| crystal | space group | system | functional | remark | result |
|---|---|---|---|---|---|
| Na3As (sodium arsenide) | P63/mmc | - | r2SCAN | - | distance between the nearest sodium and arsenic atoms 2.91 Å |
| PbU4O12 | C2/m | - | r²SCAN+U | - | distance between the nearest uranium and oxygen atoms 1.96 Å; distance between the nearest lead and oxygen atoms 2.67 Å |
| Hf2FeNiBi2 | I-42d | at 600 K | r2SCAN | - | phonon frequency at which cumulative κ_lat reaches 50% of the total 67 cm-1; phonon frequency at which cumulative κ_lat reaches 90% of the total 122 cm-1 |
| zinc-blende InSb | F-43m | interstitial In, in the growth that favours it most | r²SCAN+rVV10 with HSE06 band edges | - | formation energy at the VBM for charge state +1 1.07 eV; formation energy at the VBM for charge state 0 1.43 eV |
| Rb2NaRhF6 | Fm-3m | - | B1WC | - | theoretical band gap 4.1 eV |
| In2S3 (indium(III) sulfide) | Imm2 | conduction electrons | HSE06 + spin-orbit coupling | - | S (600 K, doping 1e+18 cm⁻³) -391 uV/K; S (600 K, doping 1e+19 cm⁻³) -202 uV/K; S (600 K, doping 1e+20 cm⁻³) -67 uV/K |
| Pu2Ni17 | P63/mmc | - | r2SCAN | - | density of states at the Fermi level with spin-orbit coupling 1.30 per eV per atom |
| MgGaRhO4 | Imma | conduction electrons | r²SCAN + spin-orbit coupling | The undoped crystal's own electrons and holes change the coefficient by 10 μV/K or more up to 10¹⁸ per cm³ at 900 K, and the second set's often at heavier doping and lower temperature too. Those values hang on the gap, and on giving electrons and holes the same relaxation time. r2SCAN usually makes a gap too narrow. HSE06 gives these bands a gap of 2.60 eV | S (600 K, doping 1e+18 cm⁻³) -521 uV/K; S (600 K, doping 1e+19 cm⁻³) -326 uV/K; S (600 K, doping 1e+20 cm⁻³) -161 uV/K; S (600 K, doping 1e+21 cm⁻³) -97 uV/K |
| BaY2ZnO5 | Pnma | no spin | r²SCAN+U | - | ΔEf -3.2 eV atom⁻¹ |
| Sr2Cu6GaAl | R-3m | - | r2SCAN | - | theoretical band gap 0.0 eV |
| ZrSe2(0001)/ZnO(0001)A interface | - | - | r²SCAN+rVV10 with HSE06 band edges | - | valence band discontinuity ΔEv (positive if higher in the film) 2.13 eV; conduction band discontinuity ΔEc (positive if higher in the film) 0.458 eV |
| RbNaCdTe2 | I-4m2 | - | HSE03 | - | theoretical smallest valence-to-conduction band gap at the same k-point 1.672 eV |